Simulation summary

Q: What does r2SCAN give for AgGa3As2Se2 (P-4m2) (absolute temperature 600 K)?
A: The median speed (heat carriers along the best direction) is 1.4 km/s and the median lifetime (heat carriers along the best direction) is 2.8 ps.

Task: estimate the r2SCAN+rVV10 result for AlCrS3 (Cmc2_1) (absolute temperature 300 K).
Answer: median speed (heat carriers along the worst direction) 1.9 km/s and median lifetime (heat carriers along the worst direction) 65 ps

Q: What does r2SCAN+rVV10 give for Cs2MnTiSe4 (Fddd) (absolute temperature 300 K)?
A: The median speed (heat carriers along the worst direction) is 0.86 km/s and the median lifetime (heat carriers along the worst direction) is 6.7 ps.

Task: estimate the r2SCAN+rVV10 result for Ta2Te3 (C2/m) (absolute temperature 300 K).
Answer: median speed (heat carriers along the best direction) 1.7 km/s and median lifetime (heat carriers along the best direction) 20 ps

Q: What does r2SCAN give for Na2Cu2Si4O11 (P-1) (absolute temperature 600 K)?
A: The median speed (heat carriers along the worst direction) is 1.5 km/s and the median lifetime (heat carriers along the worst direction) is 0.84 ps.

Q: What does r2SCAN give for Tb3ONSe2 (C2/m) (absolute temperature 600 K)?
A: The median speed (heat carriers along the worst direction) is 1.6 km/s and the median lifetime (heat carriers along the worst direction) is 9.3 ps.

Q: What does r2SCAN give for K3LiIrO4 (C2/c) (at 300 K)?
A: The median speed (heat carriers along the worst direction) is 1.7 km/s and the median lifetime (heat carriers along the worst direction) is 4.6 ps.

Q: What does r2SCAN give for Zr2Al4C5 (R-3m) (absolute temperature 300 K)?
A: The median speed (heat carriers along the best direction) is 2.9 km/s and the median lifetime (heat carriers along the best direction) is 8.9 ps.

Task: estimate the r2SCAN+rVV10 result for KCdCl3 (Pnma) (at 300 K).
Answer: median speed (heat carriers along the best direction) 1.3 km/s and median lifetime (heat carriers along the best direction) 3.4 ps

Q: What does r2SCAN give for NaBS2O8 (P2/c) (absolute temperature 300 K)?
A: The median speed (heat carriers along the best direction) is 2.3 km/s.

Q: What does r2SCAN+rVV10 give for PtTe (R-3m) (at 600 K)?
A: The median speed (heat carriers along the worst direction) is 0.85 km/s and the median lifetime (heat carriers along the worst direction) is 44 ps.

Q: What does r2SCAN+rVV10 give for HfZrS4 (C2/m) (absolute temperature 300 K)?
A: The median speed (heat carriers along the worst direction) is 1.5 km/s and the median lifetime (heat carriers along the worst direction) is 36 ps.

Q: What does r2SCAN+rVV10 give for Ba2ScInS5 (Cmc2_1) (absolute temperature 600 K)?
A: The median speed (heat carriers along the worst direction) is 1.7 km/s and the median lifetime (heat carriers along the worst direction) is 8.6 ps.

Q: What does r2SCAN give for NaScP2S6 (Fdd2) (absolute temperature 300 K)?
A: The median speed (heat carriers along the best direction) is 1.8 km/s and the median lifetime (heat carriers along the best direction) is 7.2 ps.